KLaO6Ti2 (P4/mmm, No. 123); DFT (PBEsol); unit cell volume (Z = 1): 118.1 Å³
beta-HNSr; r2SCAN+rVV10; cell volume (12 atoms): 163.7 Å³; volume per atom: 13.64 Å³
In2LiPt (Fm-3m, No. 225); DFT-LDA; unit cell volume: 269.1 Å³; number of atoms in the cell: 16
Heusler Cu2InLu (Fm-3m, No. 225); vdW-DF-cx; cell volume: 270.5 Å³; number of atoms in the cell: 16; volume per atom: 16.91 Å³
AuCuIn2S4 (I-4, No. 82); r2SCAN meta-GGA; unit cell volume: 361.9 Å³; number of atoms in the cell: 16
Al7Hf (Fm-3m, No. 225); r2SCAN meta-GGA; unit-cell volume: 531.2 Å³; number of formula units Z: 4
BaF6V2 (P6_3/mmc, No. 194); r2SCAN+U; volume of the conventional unit cell (Z = 2): 281.0 Å³
trigonal Te (P3121); r2SCAN+rVV10; unit-cell volume (3 atoms): 102.8 Å³
B2 AgMg (Pm-3m); SevenNet-0 (machine-learned potential); unit cell volume (Z = 1): 37.26 Å³
yuanjiangite (AuSn); HSE12; volume of the conventional unit cell: 91.29 Å³; number of formula units Z: 2
Ga3Al2As4Sb (C2); DFT (PBEsol); cell volume V: 478.9 Å³; number of formula units Z: 2
Ba2S3Zn (Pnma, No. 62); r2SCAN+rVV10; unit cell volume (Z = 4): 632.6 Å³; volume per atom: 26.36 Å³